Computed values

At the PBEsol level, SnLi₂N₂ (#164) shows a volume of the conventional unit cell of 49.98 Å³ and a number of atoms in the cell of 5.